Q: What does DFT-r2SCAN give for HfNb2MoC4 [C2/m]?
A: The cell volume V (16 atoms) is 180.5 Å³ and the volume per atom is 11.28 Å³.

Task: estimate the r²SCAN+rVV10 result for monoclinic Bi2DyNa3Se6 [No. 12].
Answer: unit cell volume (Z = 2) 622.8 Å³

Q: What does r²SCAN+rVV10 give for orthorhombic BaBr6Th [No. 51]?
A: The unit cell volume is 496.6 Å³ and the number of formula units Z is 2.

Q: What does DFT-PBEsol give for tetragonal LaSiZn3 [No. 99]?
A: The volume of the unit cell is 91.22 Å³ and the number of formula units Z is 1.

Task: estimate the DFT-HSE06 result for Mg2NbN3 [Cmc21].
Answer: cell volume V 313.9 Å³ and number of formula units Z 4

Q: What does PET-OMat-S (machine-learned potential) give for MgCuP [P-62m]?
A: The volume of the conventional unit cell is 133.7 Å³ and the number of formula units Z is 3.

Q: What does rVV10 give for rhombohedral SSeTe2Ti2 [No. 160]?
A: The conventional cell volume (hexagonal axes) is 445.1 Å³, the number of formula units Z is 3 and the volume per atom is 24.73 Å³.

Q: What does r²SCAN+U give for monoclinic CrNbO4 (chromium orthoniobate) [No. 13]?
A: The cell volume V is 128.2 Å³ and the number of atoms in the cell is 12.

Task: estimate the EAM (force field) result for Fe5Pt4Ni4 [I4/m].
Answer: cell volume V 308.6 Å³ and number of formula units Z 2

Q: What does r²SCAN+rVV10 give for PbMgBr4 [P2/m]?
A: The unit cell volume is 184.9 Å³, the number of formula units Z is 1 and the volume per atom is 30.81 Å³.

Task: estimate the HISS result for CaPt2GeSi [P4/nmm].
Answer: conventional cell volume 178.8 Å³ and number of atoms in the cell 10

Q: What does SevenNet-0 (machine-learned potential) give for orthorhombic AuBiCs2 [No. 63]?
A: The unit cell volume (16 atoms) is 722.3 Å³ and the volume per atom is 45.15 Å³.

Task: estimate the r²SCAN+D3(BJ)-ATM+SOC result for tetragonal GaS4ScSr [No. 125].
Answer: volume of the conventional unit cell 341.9 Å³ and number of atoms in the cell 14

Task: estimate the DFT-PBEsol result for tetragonal CaO6PbTi2 [No. 123].
Answer: conventional cell volume 116.9 Å³ and number of atoms in the cell 10

Task: estimate the DFT-PBEsol result for Ca2ZnIn2 [C2/m].
Answer: volume of the unit cell 517.3 Å³, number of atoms in the cell 20 and volume per atom 25.86 Å³

Q: What does PET-OMat-S (machine-learned potential) give for tetragonal Fe4Mn5Pd [No. 123]?
A: The unit-cell volume (Z = 1) is 118.8 Å³.